[r²SCAN] Sr3Al3NbSi2O14 (space group P321): bulk modulus = 107 GPa
[MACE-MPA-0 (machine-learned potential)] Ag7AuAl2Sb (space group No. 8): bulk modulus = 77 GPa